Computed values

formula & symmetry & theory & remark & E$_{f}$ [eV atom⁻¹] \\
\hline
Ba2SeH2 & I4/mmm & AM05 & - & -1.07 \\
Bi2Sb2Se3Te3 & Pm & GGA-PBEsol & - & 0.00 \\
HgThSe$_{4}$ & #12 & r2SCAN+rVV10 & - & -1.07 \\
ZrNb$_{7}$ & #123 & r²SCAN & - & 0.04 \\
HfGe$_{15}$Te$_{8}$Se$_{8}$ & #1 & r²SCAN & - & -0.13 \\
tetragonal ordered Ba$_{0.5}$Sr$_{0.5}$HfO$_{3}$ & No. 123 & SevenNet-l3i5+D3(BJ) (machine-learned potential) & - & -3.47 \\
Sr$_{3}$Ga$_{2}$N$_{4}$ & #52 & HSE & - & -0.63 \\
Cs$_{6}$TaVTe$_{8}$ & #31 & r2SCAN+rVV10 & - & -1.02 \\
CsBiCdCl6 & P312 & r2SCAN+rVV10 & - & -1.56 \\
Ca2ZnO3 & Immm & r²SCAN & - & -2.60 \\
WMo$_{2}$Pt & #40 & LAK & doubtful: it includes the strain energy of another functional's geometry & -0.03 \\
Ca$_{3}$BAsO$_{3}$ & #194 & SOGGA & doubtful: it includes the strain energy of another functional's geometry & -2.38 \\
C4H6N6Se3 & C2/c & mBEEF & doubtful: it includes the strain energy of another functional's geometry & 0.05 \\
Ta3Nb3Te8 & P-6 & optB88-vdW & - & -0.34 \\
KCuTe & #194 & r2SCAN+rVV10 & - & -0.69 \\
InAl$_{2}$N$_{3}$ & #36 & r²SCAN & - & -1.12 \\
CrTi$_{3}$(PO$_{4}$)$_{6}$ & #146 & r²SCAN & - & -2.51 \\
LiLa$_{3}$MnO$_{7}$ & #11 & r²SCAN & - & -3.18 \\
Mg3Hg2Se5 & I-4m2 & r²SCAN & - & -0.97 \\
Sc5Sb4S & Immm & GGA-PBEsol & - & -1.14 \\
RuIn$_{3}$ & #136 & r²SCAN & - & -0.24 \\
SrZr$_{3}$CS$_{5}$ & #63 & r²SCAN & - & -1.70 \\
PdCo$_{2}$Pt$_{5}$Ni$_{2}$ & #10 & optB86b-vdW & doubtful: it includes the strain energy of another functional's geometry & -0.06 \\
MgPo & Fm-3m & r²SCAN & - & -0.71 \\